When Y4GeSe3 in I4/mmm is calculated with r²SCAN, the states at the Fermi level is 0.33 per eV per atom. We ran r²SCAN on CoFeScSi2 in I-4m2, No. 119 and found that its absorption of a small sphere in water (400 to 700 nm) is 16 μm²/μm³ and its absorption of a small sphere in water (700 to 1350 nm) is 7.5 μm²/μm³. We ran HSE06 on a Cl_{i} center in non-crystalline O66.67Sn33.33 (remark: this method missed its lab check; a learned potential made the glass) and found that its standard deviation over sites of the vertical level above valence band (charge -1 to 0) is 0.22 eV. When PON3H6 in P21/c is calculated with r²SCAN+rVV10, the electrons per atom (filled shells, H 1s) is 0.5 and the band centre from the valence band top (filled shells, H 1s) is -6.45 eV.